Simulation summary

[r²SCAN + spin-orbit coupling] TlNdSe2 (space group R-3m): undoped Seebeck coefficient with scattering by density of states (900 K) = 734 μV/K
[r²SCAN+U] tavorite-type Fe(SO4)(OH): net magnetic moment = 0.00 μB per atom
[DFT (r2SCAN)] La6MoO12 (space group R-3, #148), self-trapped hole (STH): trapping energy = 0.69 eV, level above valence band = 1.92 eV, distortion energy = 1.23 eV
[DFT (r2SCAN)] Er3Os4Ge13 (space group Pm-3n): states at the Fermi level = 0.32 per eV per atom
[DFT (r2SCAN)] ScMgIr2 (space group P4/mmm, #123): plasma frequency = 6.72 eV, rms Fermi velocity = 9.16 ×10⁵ m/s, resistivity times mean free path = 10.2 ×10⁻¹⁶ Ω m², lowest plasma frequency = 6.66 eV, highest plasma frequency = 6.85 eV, resistivity times mean free path along best axis = 10.2 ×10⁻¹⁶ Ω m²
[r²SCAN+U] Li2YbVF8 (space group I-4, #82): energy above hull = 49 meV/atom, density = 5.10 g/cm³, formation energy with spin-orbit coupling = -3.466 eV/atom
[DFT (r2SCAN)] Al4Ga4P3As4Sb (space group Pm): volume = 22.6 Å³ per atom
[r²SCAN + spin-orbit coupling] ScAgSn (space group P-62m), electrons (remark: The undoped crystal's own electrons and holes change the coefficient by 10 μV/K or more up to 10²¹ per cm³ at 300 K, up to 10²¹ at 600 K and up to 10²¹ at 900 K, and the second set's often at heavier doping and lower temperature too. Those values, of which some even have their sign reversed, hang on the overlap, and on giving electrons and holes the same relaxation time. r2SCAN can close a real gap. HSE06 gives these bands no gap): highest power factor over relaxation time (300 K) = 0.50 ×10¹⁰ W/(m K² s), highest power factor over relaxation time (600 K) = 0.91 ×10¹⁰ W/(m K² s), highest power factor over relaxation time (900 K) = 0.66 ×10¹⁰ W/(m K² s)